Computed values

* intermetallic PdAuGa4 in P4/mmm, tetragonal: r²SCAN formation energy per atom -0.34 eV/atom
* Mg3Hf2TiPd6 in Cmmm: r2SCAN-L average volume per atom 17.1 A^3/atom